## tetragonal FeCoNi$_2$ (P4/mmm, no. 123)
MEAM (force field) results
volume of the unit cell: 45.05 Å³
number of formula units Z: 1

## CaLuTeSe (R3m)
GGA-PBEsol results
volume of the unit cell (hexagonal axes): 306.5 Å³
number of formula units Z: 3
volume per atom: 25.54 Å³

## monoclinic WAl$_4$ (Cm, no. 8)
GGA-PBE results
volume of the unit cell (30 atoms): 485.7 Å³
volume per atom: 16.19 Å³

## monoclinic Sn$_2$NbSe$_5$S (Cm, no. 8)
rev-vdW-DF2 results
volume of the unit cell (18 atoms): 453.5 Å³
volume per atom: 25.20 Å³

## orthorhombic ordered CdSe$_{0.5}$S$_{0.5}$ (Pna2$_1$, no. 33)
HSE results
volume of the unit cell: 434.6 Å³
number of atoms in the cell: 16

## orthorhombic Zr$_3$Ni$_4$Ge$_4$ (Immm, no. 71)
r²SCAN results
volume of the unit cell: 329.4 Å³
number of atoms in the cell: 22

## trigonal MnFe$_5$ (P$\bar{3}$m1, no. 164)
GGA-PBEsol results
volume of the unit cell (Z = 1): 64.54 Å³
volume per atom: 10.76 Å³

## trigonal Pt$_2$NiCoAl$_6$ (P3m1, no. 156)
HSE results
volume of the unit cell (Z = 1): 146.9 Å³

## Ta3Nb3B8 (P-1)
HSE results
volume of the unit cell: 144.1 Å³
number of formula units Z: 1
volume per atom: 10.29 Å³

## MgZnSe2 (R3m)
vdW-DF-cx results
volume of the unit cell (hexagonal axes): 292.2 Å³
number of formula units Z: 3

## KSr2ThCu3Zn (P3m1)
r²SCAN+rVV10 results
volume of the unit cell (8 atoms): 251.8 Å³

## tetragonal Al$_2$GaN$_3$ (I4/mmm, no. 139)
LDA results
volume of the unit cell (12 atoms): 101.9 Å³

## tetragonal CaFeMnP$_2$ (I$\bar{4}$m2, no. 119)
r²SCAN results
volume of the unit cell (10 atoms): 147.2 Å³

## monoclinic PbGe$_2$Se$_3$ (P2$_1$/m, no. 11)
PET-OMat-S (machine-learned potential) results
volume of the unit cell (12 atoms): 330.2 Å³

## KMnS2 (P-1)
r²SCAN results
volume of the unit cell: 175.8 Å³
number of atoms in the cell: 8

## trigonal CoRu$_2$Al$_3$ (P$\bar{3}$m1, no. 164)
GGA-PBEsol results
volume of the unit cell: 75.66 Å³
number of formula units Z: 1

## trigonal GeSi$_2$ (P$\bar{3}$m1, no. 164)
r²SCAN results
volume of the unit cell: 251.2 Å³
number of atoms in the cell: 12

## tetragonal Rh$_2$Cu$_3$ (I4/mmm, no. 139)
PET-OMat-S (machine-learned potential) results
volume of the unit cell (10 atoms): 128.6 Å³

## Ga5NP3As (R3m)
r²SCAN+D3(BJ) results
volume of the unit cell (hexagonal axes, Z = 3): 559.8 Å³

## triclinic SrCu$_2$Cl$_6$ (P$\bar{1}$, no. 2)
r²SCAN+rVV10 results
volume of the unit cell (9 atoms): 225.7 Å³
volume per atom: 25.08 Å³

## tetragonal Sc$_2$FeRu (P4/mmm, no. 123)
r²SCAN results
remark: doubtful
volume of the unit cell: 66.05 Å³
number of atoms in the cell: 4

## hexagonal SrZn$_2$Ga$_3$ (P6/mmm, no. 191)
LDA results
volume of the unit cell (6 atoms): 110.8 Å³

## orthorhombic Cu$_2$NiO$_4$ (Imma, no. 74)
GGA-PBE results
volume of the unit cell (28 atoms): 284.7 Å³
volume per atom: 10.17 Å³

## orthorhombic BaAg$_2$SnTe$_4$ (I222, no. 23)
SevenNet-0 (machine-learned potential) results
volume of the unit cell (16 atoms): 552.7 Å³

## tetragonal BaSr$_3$Ti$_4$O$_{12}$ (P4/mmm, no. 123)
MACE-MPA-0 (machine-learned potential) results
volume of the unit cell: 249.5 Å³
number of formula units Z: 1

## rhombohedral K$_4$ZnP$_2$ (R$\bar{3}$m, no. 166)
GGA-PBEsol results
volume of the unit cell (hexagonal axes): 699.4 Å³
number of formula units Z: 3
volume per atom: 33.30 Å³

## orthorhombic Mg$_2$Ga$_6$Ge (Immm, no. 71)
r²SCAN results
volume of the unit cell: 329.8 Å³
number of atoms in the cell: 18

## brucite Mg(OH)$_2$ (P$\bar{3}$m1, no. 164)
r²SCAN+rVV10 results
volume of the unit cell: 39.00 Å³
number of atoms in the cell: 5

## rhombohedral AuAg (R$\bar{3}$m, no. 166)
EAM (force field) results
volume of the unit cell (hexagonal axes): 100.6 Å³
number of formula units Z: 3

## WTaZrC₃ (P3m1)
PET-MAD-S 1.6 (machine-learned potential) results
volume of the unit cell: 68.40 Å³
number of formula units Z: 1

## alpha-MnMoO$_4$ (C2/m, no. 12)
r²SCAN+U+rVV10 results
volume of the unit cell (Z = 8): 681.1 Å³

## orthorhombic AgSbS$_2$ (Pnma, no. 62)
r²SCAN results
volume of the unit cell: 382.4 Å³
number of formula units Z: 4